Computed values

According to PET-MAD scaled to r2SCAN+rVV10, in a cluster expansion on structures that the potential relaxed and DFT didn't, CsPd5TlTe2 (P4/mmm) (pair: Te Tl) (remark: from a poor fit) has an antisite concentration at 1000 K from a DFT-scaled cluster expansion of a machine-learned potential of 0.0 %.